Computed values

compound; symmetry; method; remark; κ_lat anisotropy ratio (max/min) at 300 K from BTE calculations using r2SCAN with a Hubbard U correction; smallest principal value of the lattice thermal conductivity tensor at 300 K from the Boltzmann transport equation with r²SCAN+U [W/m-K]; mean phonon thermal conductivity κph at 300 K calculated using r2SCAN with a Hubbard U correction [W/m-K]
Sc₂MnO₄; Fd3̄m; Boltzmann equation in r2SCAN+U; without scattering by spins; 1.00; 18.00; 18.0